Calculated properties

When strontium hexafluorosilicate in No. 166 (at 600 K) is calculated with r2SCAN, the isochoric heat capacity per unit volume is 3.29 MJ/(m³ K) and the third-order anharmonic force in classically sampled thermal configurations as a percent of the harmonic force is 19.
When ScAl7N8 in Cm is calculated with r2SCAN, the volume is 10.9 A^3/atom.
We ran r²SCAN+rVV10 on AgDyRaTe3 in No. 63 and found that its electron effective mass along the a axis is 0.30 m₀, its electron effective mass along b is 0.79 m₀ and its effective mass of electrons along the crystallographic c axis is 0.93 m₀.
We ran HSE06 on the N–Nb complex (NO–NbZr) in m-zirconium dioxide (remark: shallow levels aren't counted) and found that its lowest stable q is -2 e.
We ran r2SCAN on NbIrSn in F-43m and found that its shear elastic modulus is 78.3 GPa, its Young's modulus (Y) is 206 GPa, its Poisson ratio (ν) is 0.32, its ρ is 11.2 g cm⁻³, its hydrostatic bulk modulus is 187 GPa and its universal anisotropy is 0.02.
We ran r2SCAN on Al2C3N3Zr8 in No. 164 and found that its shortest Zr–C bond length is 2.24 Å, its shortest Zr–N bond length is 2.28 Å and its shortest Zr–Al bond length is 3.00 Å.
When AgGaSe4Si in No. 82 (at 600 K) is calculated with r²SCAN+rVV10, the phonon thermal conductivity (κph) is 1.1 W/(m K), the κ_lat without phonon-isotope scattering is 1.1 W/(m K), the lattice contribution to the thermal conductivity with 100 nm grains is 0.79 W/(m K), the lattice thermal diffusivity (D_lat) is 0.64 mm²/s, the isochoric heat capacity per unit volume is 1.68 MJ/(m³ K) and the heat-capacity-weighted mean anharmonic linewidth relative to frequency (%) is 4.6.
We ran DD-RSH-CAM on a Sn-on-Sr antisite (SnSr) in strontium orthostannate in No. 64 (remark: further charges may be stable) and found that its trap level Et − Ev (+2/0) is 3.49 eV and its trap depth Ec − Et (+2/0) is 2.64 eV.
When Pt6SnY2 in No. 12 is calculated with r2SCAN, the shear elastic modulus is 48.4 GPa, the Young's modulus (Y) is 132 GPa, the Poisson ratio (ν) is 0.36, the ρ is 14.3 g cm⁻³, the hydrostatic bulk modulus is 161 GPa and the universal anisotropy is 0.92.
When Y5Mo2C7 in Cmmm is calculated with r2SCAN, the average atomic basin volume of yttrium from Bader analysis is 14.3 Å^3, the average atomic basin volume of molybdenum from Bader analysis is 17.3 Å^3 and the average atomic basin volume of carbon from Bader analysis is 14.0 Å^3.
We ran derived from HSE06, and from the study of doping limits (r²SCAN, against HSE06's band edges) on Ag3Hg2In3Te8 in No. 81 and found that its energy span from the hole-doping limit to the electron-doping limit is 0.65 eV.
We ran r²SCAN+rVV10 on C8H28Cl8N4O2Sn in No. 2 and found that its calculated minimum direct band gap is 3.69 eV and its calculated fundamental gap including spin–orbit effects is 3.62 eV.